DFT results

[r²SCAN] Pb3Zn17S17 (space group P3m1): cell volume (37 atoms) = 771.1 Å³
[HSE] MgCd4Zn3S8 (space group No. 156): cell volume = 368.4 Å³, number of formula units Z = 1
[r²SCAN] SrCu2SiS4 (space group No. 112): cell volume = 339.0 Å³, number of formula units Z = 2
[SCAN] rock-salt SrTe (space group Fm-3m): cell volume (8 atoms) = 296.8 Å³
[r²SCAN] Li2Ba2BiSb (space group No. 74): cell volume (Z = 4) = 766.8 Å³
[r²SCAN] LaNiZnSn2 (space group P4/nmm): cell volume = 215.8 Å³, number of atoms in the cell = 10
[GGA-PBE] TlCaI3 (space group Cmcm): cell volume = 832.4 Å³, number of atoms in the cell = 20
[PET-OMAD-S (machine-learned potential)] C54 TiGe2 (space group No. 70): cell volume = 371.6 Å³, number of atoms in the cell = 24
[PBE+D4] B2 MgAu (space group No. 221): cell volume = 34.67 Å³, number of formula units Z = 1
[SevenNet-0 (machine-learned potential)] Cu3Ag3Sn2 (space group Pmm2): cell volume = 136.4 Å³, number of atoms in the cell = 8, volume per atom = 17.05 Å³
[SevenNet-l3i5 (machine-learned potential)] Li2SiS3 (space group No. 9): cell volume (24 atoms) = 478.4 Å³
[GGA-PBEsol] PbHfO3 (space group No. 99): cell volume (5 atoms) = 70.05 Å³
[r²SCAN+D3(BJ)] orthorhombic SiSe2: cell volume = 335.7 Å³, number of atoms in the cell = 12
[GGA-PBEsol] Ru2Co3Rh (space group P3m1): cell volume = 72.08 Å³, number of formula units Z = 1
[r²SCAN] SmCuO2 (space group No. 166): cell volume (hexagonal axes) = 198.0 Å³, number of atoms in the cell = 12
[r²SCAN+rVV10] Ni2GeO6 (space group No. 12): cell volume (18 atoms) = 180.6 Å³
[GGA-PBEsol] CdPb3 (space group No. 221): cell volume = 112.7 Å³, number of atoms in the cell = 4
[rigid-ion Morse (force field)] TiO2 (space group No. 152): cell volume = 172.7 Å³, number of atoms in the cell = 9
[HSE] HfTa2WO10 (space group No. 99): cell volume = 202.1 Å³, number of atoms in the cell = 14
[r²SCAN] LiCuSb (space group P-6m2): cell volume = 161.8 Å³, number of atoms in the cell = 9
[MACE-MPA-0 (machine-learned potential)] Sc3NO3 (space group R-3m): cell volume (hexagonal axes, 42 atoms) = 528.6 Å³, volume per atom = 12.59 Å³
[r²SCAN] AcCdPO (space group R-3m): cell volume (hexagonal axes) = 536.4 Å³, number of formula units Z = 6
[DFT-LDA] CO2 (space group No. 167): cell volume (hexagonal axes) = 889.4 Å³, number of formula units Z = 24, volume per atom = 12.35 Å³
[PBE+U] Cs3MnF7 (space group No. 127): cell volume = 464.2 Å³, number of formula units Z = 2, volume per atom = 21.10 Å³
[GGA-PBE] GaAlP2 (space group R3m): cell volume (hexagonal axes) = 250.4 Å³, number of formula units Z = 3
[GGA-PBEsol] TiNbMo4 (space group No. 65): cell volume (12 atoms) = 187.7 Å³
[r²SCAN] Ni4BiSb3 (space group No. 25): cell volume = 141.3 Å³, number of formula units Z = 1, volume per atom = 17.66 Å³
[r²SCAN] CaMo2O7 (space group No. 4): cell volume = 370.4 Å³, number of formula units Z = 2, volume per atom = 18.52 Å³
[PET-OMat-S (machine-learned potential)] Ni2In3 (space group No. 164): cell volume (Z = 1) = 90.91 Å³
[PET-OMat-S (machine-learned potential)] La6N2Se3S (space group No. 5): cell volume (24 atoms) = 588.5 Å³
[MACE-MPA-0 (machine-learned potential)] Nd2CoO4 (space group No. 69) (remark: not the ground state): cell volume = 369.5 Å³, number of atoms in the cell = 28, volume per atom = 13.20 Å³
[r²SCAN+rVV10] Rh2Si2Se (space group No. 4): cell volume = 1257 Å³, number of atoms in the cell = 80, volume per atom = 15.71 Å³